{"compound": "Ba4Nb0.5Ta1.5O9", "space_group": "#176", "system": "randomly substituted solid solution", "method": "r2SCAN", "formation enthalpy [eV per atom]": -3.2}
{"compound": "YbAgSn", "space_group": "#187", "method": "r2SCAN", "incompressibility [GPa]": 62}
{"compound": "ordered Cd0.5Zn0.5Te0.5Se0.5", "space_group": "#160", "method": "r²SCAN+rVV10 and r²SCAN", "effective LO phonon energy ħω_LO [meV]": 25}
{"compound": "V4InGeN2", "space_group": "P-6m2", "method": "r2SCAN", "density of states at the Fermi energy [per eV per atom]": 0.47}
{"compound": "BaCaSi", "space_group": "Pnma", "method": "HSE06 + spin-orbit coupling", "undoped electrical conductivity over relaxation time at 600 K [×10¹⁸ per Ω m s]": 0.0097, "undoped electrical conductivity over relaxation time at 900 K [×10¹⁸ per Ω m s]": 0.15}
{"compound": "(100)-oriented Mn5ZnGa2 surface", "space_group": "#139", "system": "9.4 Å film", "method": "PBEsol", "remark": "doubtful", "mean nearest-neighbour distance [Å]": 2.508, "film thickness (nucleus to nucleus) [Å]": 7.901, "minimum distance between any two atoms [Å]": 2.391}
{"compound": "(011)-oriented SrLaBi2S6 surface", "space_group": "#14", "system": "outermost layer S, subsurface S and Bi, from the bulk band edges", "method": "r²SCAN+rVV10", "conduction band minimum below the vacuum level [eV]": 4.2}
{"compound": "Ta2Ti3CN4", "space_group": "#187", "method": "PBEsol", "transverse sound velocity vt of the polycrystalline aggregate [km s⁻¹]": 4.362, "ΘD (elastic) [K]": 665.9}
{"compound": "SrPdSb", "space_group": "#109", "method": "r²SCAN+rVV10", "free-carrier plasma energy without interband screening [eV]": 3.73, "minimum unscreened plasma energy over polarizations [eV]": 3.47, "lowest bulk plasmon energy [eV]": 12.30, "localised surface plasmon Q factor (−ε1/ε2) for 633 nm light": 0.14, "αs (opaque sample) [%]": 53, "visible light transmittance of a 10 nm film [%]": 52}
{"compound": "ordered Cd0.2Hg0.8S", "space_group": "#82", "method": "PET-OMAD-S (machine-learned potential)", "stiffness matrix element C44 [GPa]": 23.20, "Hill-averaged Poisson ratio": 0.385, "longitudinal wave speed cL in a polycrystal [km s⁻¹]": 3.330, "transverse sound velocity vt of the polycrystalline aggregate [km s⁻¹]": 1.440, "ΘD (elastic) [K]": 165.2}
{"compound": "NiPt7", "space_group": "#225", "method": "r²SCAN+DMFT at 600 K with a fixed double counting", "relative DMFT spectral weight of the magnetic ions at the poorer gap edge (taken as 0 for no gap or a gap set by a wide band) [%]": 0.00}
{"compound": "YbMnF7", "space_group": "#4", "method": "HSE06", "calculated Eg [eV]": 4.7}
{"compound": "Ba3GeO5", "space_group": "P-43m", "method": "HSE06", "high-frequency relative permittivity": 3.26, "optical refractive index": 1.81, "linear birefringence": 0.000, "sub-bandgap reflectance": 0.082, "electronic part of the polarisability (αel) [Å³ per formula unit]": 17.7, "expt.": "Ba3GeO5 (tetragonal): refractive index = 1.91 (at 589 nm, greatest principal value)"}
{"compound": "Pt2CuGa", "space_group": "#65", "method": "r2SCAN", "calculated Eg [eV]": 0.0}
{"compound": "PdTe5", "space_group": "P2/m", "method": "r²SCAN+rVV10", "plasma frequency [eV]": 5.06, "rms electron group velocity at EF [×10⁵ m/s]": 8.59, "ρ0 × λ [×10⁻¹⁶ Ω m²]": 17.5, "smallest intraband plasma frequency [eV]": 2.23, "plasma frequency along the direction where it is highest [eV]": 6.13, "resistivity × MFP along the best axis [×10⁻¹⁶ Ω m²]": 12.0}
{"compound": "NaMgCuH4", "space_group": "P21/m", "method": "r2SCAN", "E above hull [meV per atom]": 12, "crystal binding energy relative to isolated atoms [eV per atom]": 2.49, "crystal density [g/cm^3]": 2.53}
{"compound": "FeCr2Se4", "space_group": "#12", "method": "r2SCAN", "conduction-band effective mass along b [m0]": 5.3, "me* (8° from a*) [m0]": 18, "effective electron mass at 8° to the c direction [m0]": 33}
{"compound": "Ge/SiSn (Sn fraction 0.03125) heterojunction grown on Ge(110)", "method": "HSE06 + spin-orbit coupling", "conduction band offset Ec(Si0.96875Sn0.03125) − Ec(Ge) [eV]": -0.419, "valence band offset Ev(Ge) − Ev(Si0.96875Sn0.03125) [eV]": 0.503, "calculated bandgap of Ge [eV]": 0.716, "calculated bandgap of Si0.96875Sn0.03125 [eV]": 0.800}
{"compound": "SrTi(BO3)2", "space_group": "R-3", "method": "HSE06", "calculated Eg [eV]": 4.9}
{"compound": "RbFeF4", "space_group": "P4/mbm", "method": "r²SCAN+U", "formation enthalpy [eV per atom]": -2.8}
{"compound": "LaPtZn2Al", "space_group": "Imm2", "method": "r2SCAN", "volume-normalised absorption cross-section of a small spherical particle in water over 400–700 nm [μm²/μm³]": 23, "volume-normalised absorption cross-section of a small spherical particle in water over 700–1350 nm [μm²/μm³]": 4.0}
{"compound": "TlIn2WF8", "space_group": "C2/m", "method": "r²SCAN+U", "E above hull [meV per atom]": 184, "crystal density [g/cm^3]": 5.92}
{"compound": "W2Al2S5O3", "space_group": "#1", "method": "r2SCAN", "incompressibility [GPa]": 101}
{"compound": "AgGaI2Br2", "space_group": "#1", "method": "r²SCAN+rVV10", "conduction-band effective mass at 16° from [110] [m0]": 0.44, "conduction-band effective mass at 25° from [1−10] [m0]": 0.46, "conduction-band effective mass at 16° from [101] [m0]": 0.54}